Simulation summary

HSE predicts that Y2Ir3Ga (space group R-3m) has a unit cell volume (hexagonal axes) of 319.4 Å³ and a number of atoms in the cell of 18.
GGA-PBEsol gives Ga$_4$As$_3$Sb (space group Amm2, #38) a unit cell volume of 386.4 Å³, a number of atoms in the cell of 16 and a volume per atom of 24.15 Å³.
r²SCAN gives Co$_7$Ge (space group Pmm2, #25) a unit cell volume (Z = 1) of 88.08 Å³.
GGA-PBEsol gives CuZn (space group R$\bar{3}$m, #166) a unit cell volume (hexagonal axes) of 74.15 Å³ and a number of atoms in the cell of 6.
GGA-PBEsol gives Al$_4$SbAs$_3$ (space group P$\bar{4}$3m, #215) a unit cell volume of 195.6 Å³, a number of formula units Z of 1 and a volume per atom of 24.44 Å³.
r²SCAN gives LaScTaNbO$_8$ (space group I$\bar{4}$, #82) a unit cell volume of 300.2 Å³ and a number of formula units Z of 2.
EAM (force field) gives Pt$_2$CuAl (space group P4/mmm, #123) (remark: doubtful: it relaxed to a cell whose proportions differ from the given one's by over 8%) a unit cell volume (4 atoms) of 55.98 Å³ and a volume per atom of 13.99 Å³.
r2SCAN+U predicts that CrV$_2$SbO$_8$ (space group C2/m, #12) has a unit cell volume of 247.4 Å³, a number of formula units Z of 2 and a volume per atom of 10.31 Å³.
GAM predicts that Cs$_5$AgO$_2$Te (space group P4/mmm, #123) has a unit cell volume of 385.4 Å³ and a number of atoms in the cell of 9.
r²SCAN predicts that TiFeNiSn (space group F-43m) has a unit cell volume (Z = 4) of 227.4 Å³ and a volume per atom of 14.21 Å³.
r²SCAN predicts that MnIrCoSn (space group F$\bar{4}$3m, #216) has a unit cell volume (16 atoms) of 235.0 Å³.
GGA-PBEsol predicts that In$_3$GaAl$_2$P$_2$As$_4$ (space group P1, #1) has a unit cell volume of 292.4 Å³ and a number of atoms in the cell of 12.
HSE predicts that Au$_9$CuAg$_2$ (space group Cmmm, #65) has a unit cell volume (24 atoms) of 411.3 Å³.
rev-vdW-DF2 predicts that Sn$_2$Ge$_2$Se$_2$STe (space group Pm, #6) has a unit cell volume (8 atoms) of 221.2 Å³.
r²SCAN predicts that TaPd$_5$ (space group P2/m, #10) has a unit cell volume of 91.40 Å³ and a number of formula units Z of 1.
GGA-PBEsol gives Hf$_3$Ti$_3$C$_4$ (space group P3m1, #156) a unit cell volume of 135.7 Å³ and a number of formula units Z of 1.